Calculated properties

crystal	space group	functional	ω<sub>LO</sub>,max [cm-1]
molybdenum oxytrifluoride	Cm	r2SCAN+U+rVV10 and HSE06	960
ZnBe3Se4	P-43m	r2SCAN	564
Al<sub>2</sub>SeS<sub>2</sub>	I4<sub>1</sub>md	r2SCAN and r2SCAN+rVV10	528
M'-europium orthotantalate	-	r2SCAN and HSE06	833
Pd<sub>2</sub>OF<sub>3</sub>	Pm	PBEsol+U	622
strontium pyroborate	P2<sub>1</sub>/c	r2SCAN	1491
CuN<sub>2</sub>F<sub>2</sub>	C2/m	r2SCAN+rVV10 and HSE06	528
tetragonal BiCoO3	P4mm	r2SCAN+U and HSE06	772
spinel Lu<sub>2</sub>CdSe<sub>4</sub>	-	r2SCAN and r2SCAN+rVV10	223
zinc beryllium telluride (ZnBeTe<sub>2</sub>)	Pmn2<sub>1</sub>	r2SCAN and r2SCAN+rVV10	465
magnesium beryllium selenide (MgBe<sub>2</sub>Se<sub>3</sub>)	Cc	r2SCAN	533
barium nickel iron fluoride (BaNiFeF<sub>7</sub>)	Cc	r2SCAN+U and HSE06	605
calcium lanthanum sulfide	I-42d	r2SCAN	314
monoclinic CuScAs2O7	C2, #5	r2SCAN	987
KBa2P5O15	Pc	r2SCAN	1309
neodymium molybdenum oxide (Nd<sub>2</sub>MoO<sub>6</sub>)	I4<sub>1</sub>/acd	r2SCAN	917
Zn2GaAsO6	C2/c	r2SCAN	781
manganese(III) phosphate	C2/c	r2SCAN+U and HSE06	1192
potassium pentazolate	Pnma	r2SCAN	1258
K<sub>4</sub>CuV<sub>5</sub>O<sub>15</sub>Cl	P4	r2SCAN and HSE06	1060
SrAl<sub>2</sub>SiO<sub>6</sub>	C2/c	r2SCAN	1138
silver scandium telluride (AgScTe<sub>2</sub>)	P-3m1	r2SCAN and r2SCAN+rVV10	250
ordered SrTe<sub>0.75</sub>S<sub>0.25</sub>	P2/c	r2SCAN and r2SCAN+rVV10	214
BaMn<sub>3</sub>(PO<sub>4</sub>)<sub>3</sub>	Imma	r2SCAN+U and HSE06	1183